Calculated properties

Compound  Space group  Method  Lowest optical phonon at the zone centre (negative if imaginary) [cm⁻¹]
CuPt  P4/mmm, #123  PBEsol  168.9